First-principles data

compound & symmetry & case & method & remark & result \\
\hline
Mo$_2$TiWS$_8$ & P-6m2 & - & r²SCAN & - & electronic DOS in a window of about ±0.4 eV centered on the Fermi energy 0.137 states/eV per atom \\
Y3Te4 & C2/m & - & r²SCAN+rVV10 & - & C$_{abs}$/V of a small sphere in water (400–700 nm) 6.7 μm²/μm³; C$_{abs}$/V of a small sphere in water (700–1350 nm) 11 μm²/μm³ \\
FeMnLa$_3$S$_7$ & P6$_3$ & (10-10)-oriented surface, outermost layer S, subsurface S and La & r²SCAN & - & magnetization integrated within the sphere around each topmost Fe atom 3.58 Bohr magnetons; magnetization integrated within the sphere around each topmost Mn atom 4.19 Bohr magnetons \\
IrMnMoSi & Imm2 & - & r²SCAN+rVV10 & doubtful & magnetic moment per atom 0.52 μ_B/atom \\
potassium pentasulfide & P2$_1$2$_1$2$_1$ & - & r²SCAN+rVV10 & without LO-TO splitting & highest phonon wavenumber at q = 0 (without LO–TO splitting) 501 cm-1 \\
chromium diphosphide & P-6m2 & - & WC & - & bulk modulus B$_0$ 147 GPa \\
Zr$_4$HfC$_5$ & I4/mmm & (101)-oriented surface, outermost layer a half layer of C, subsurface Zr, C, Zr, C and Hf & r²SCAN & - & direction-averaged surface stress (tensile positive) -0.1 N/m \\
Pu2Cl3F2 & C2/m & - & r²SCAN+U & - & computed smallest direct gap 0.13 eV; computed band gap including spin-orbit coupling 0.10 eV \\
Al$_5$IrRhLa & Imm2 & - & r²SCAN & - & orbital-resolved DOS at E$_F$ for La 5d (eV⁻¹ per La atom) 0.51; orbital-resolved DOS at E$_F$ for La 4f (eV⁻¹ per La atom) 0.11; orbital-resolved DOS at E$_F$ for Rh 4d (eV⁻¹ per Rh atom) 0.39; orbital-resolved DOS at E$_F$ for Ir 5d (eV⁻¹ per Ir atom) 0.42; orbital-resolved DOS at E$_F$ for Al 3p (eV⁻¹ per Al atom) 0.30 \\
PaCu$_2$K$_2$S$_4$ & C2/m & - & r²SCAN & - & E$_{form}$ -1.33 eV atom⁻¹ \\
VCdSbO$_6$ & P-31c & - & r²SCAN & - & ab-plane hole mass 2.8 m_e; effective hole mass along the crystallographic c axis 2.0 m_e \\
Be$_2$PN$_3$ & Cmc2$_1$ & - & r²SCAN & - & clamped-ion permittivity ε$_∞$ computed with the r2SCAN functional 4.34 \\
PtNiYLa & Amm2 & - & r²SCAN & - & C$_{abs}$/V of a small sphere in water (400–700 nm) 18 μm²/μm³; C$_{abs}$/V of a small sphere in water (700–1350 nm) 6.7 μm²/μm³ \\
Au$_2$Ir$_4$B$_3$ & Amm2 & - & r²SCAN & - & spectral reflectance R(λ) at 450 nm 49 %; spectral reflectance R(λ) at 550 nm 50 %; spectral reflectance R(λ) at 633 nm 49 %; spectral reflectance R(λ) at 650 nm 50 % \\
PtLaGe & P-6m2 & - & r²SCAN & - & EFG tensor eigenvalue V$_{zz}$ for La -7.97 ×10²¹ V/m²; La-site field-gradient asymmetry parameter 0.00; absolute value of eQV_zz/h at the lanthanum nucleus 39.7 MHz; highest La NQR frequency 8.51 MHz; Ge-site field-gradient asymmetry parameter 0.00 \\
Ba$_2$NiB$_2$O$_6$ & C2/m & - & r²SCAN+U and HSE06 & - & ε$_∞$ 3.40; ionic dielectric constant ε$_{ion}$ 7.56; refractive index n 1.84; birefringence 0.126; R (below E$_g$) 0.088; electronic polarizability α$_e$ 14.4 Å³ per formula unit \\